According to r2SCAN+U shifted to the HSE06 gap, CoSc2SnO6 (R3) has an ordinary index n_o at 589 nm (E ⊥ c) of 2.08 and a refractive index n_c at 589 nm of 2.03.

At the DFT-HSE06 level, EuCrAmSnO6 (F-43m) shows a theoretical bandgap of 0.00 eV.

According to DFT-r2SCAN, Ir₃V₂MgSb₃ (Cc) has an energy above the convex hull of 0.0 meV/atom, a cohesive energy of 5.00 eV per atom, a mass per unit volume of 10.43 g/cm³ and a formation energy with SOC of -0.529 eV per atom.

According to HSE06+BSE, BiCsF₄ (P4/mmm) has a lowest direct exciton binding energy of 0.906 eV, an energy of the lowest optically active exciton of 5.012 eV and a n_BSE(589 nm) of 1.826.

According to DFT-HSE06, CrRbTe₂ (P-3m1) has a theoretical bandgap of 0.93 eV.

According to r2SCAN+rVV10 shifted to the HSE06 gap, Tl₄KCl₅ (Immm) has a refractive index n (λ → ∞) of 1.99, an optical dielectric constant of 3.97, a real part of the complex refractive index at 589 nm of 2.07, an optical birefringence (λ → ∞) of 0.025, a double refraction for 589 nm light of 0.032 and an Abbe value of 17.

At the DFT-r2SCAN level, AgMg₅ (P-62m) shows an Ag 4d orbital occupancy per atom of 9.9 and an occupied Ag 4d band center relative to the Fermi level of -5.22 eV.

According to DFT-r2SCAN, Fe2Rh3 (I4/mmm) has an electric field gradient (EFG) V_zz at iron nuclei of 0.82 ×10²¹ V/m² and a quadrupole asymmetry parameter for iron of 0.00.

According to DFT-PBEsol, the (100) facet of AlAg₂ (C2/m) (4.9 Å film) has a WF of 4.49 eV.

According to DFT-r2SCAN, Al₃GaZn₄Ba₂ (P-4m2) has an absorption cross section per particle volume (C_abs/V) for a small sphere immersed in water, 400 to 700 nm of 16 μm²/μm³ and an absorption cross section per particle volume (C_abs/V) for a small sphere immersed in water, 700 to 1350 nm of 6.9 μm²/μm³.

According to r2SCAN+rVV10, BaN (C2/m) has a plasma frequency of 2.58 eV, a root-mean-square Fermi velocity of 3.35 ×10⁵ m/s, an interconnect figure of merit ρλ of 26.3 ×10⁻¹⁶ Ω m², a smallest principal plasma frequency of 1.07 eV, a highest plasma frequency ω_p in any direction of 3.66 eV and a ρ_0λ along the best axis of 13.2 ×10⁻¹⁶ Ω m².

At the DFT (LDA) level, In₃Sc₄N₇ (I4/mmm) shows a hole conductivity effective mass (directional harmonic mean) of 0.489 m_0.

According to DFT-r2SCAN, PtAg4 (R-3m) has an average QTAIM atomic volume of Pt of 17.8 Å3 and an average QTAIM atomic volume of Ag of 16.4 Å3.

According to r2SCAN+rVV10, amorphous bismuth niobium oxide (Nb/(Bi+Nb) = 0.42) (remark: a learned potential made the glass) has a Cahill minimum lattice thermal conductivity at 300 K of 0.60 W/m-K, a Cahill-Pohl minimum thermal conductivity at high temperature of 0.62 W/m-K, a longitudinal sound velocity of 3.34 km/s and a transverse acoustic velocity of 1.85 km/s.

At the DFT-r2SCAN level, the (010) facet of In₃DyO₆ (I2₁2₁2₁) shows a specific surface energy of 2.12 J m-2.

According to DFT-HSE06, PuBi₂O₆ (Immm) has a theoretical bandgap of 0.00 eV.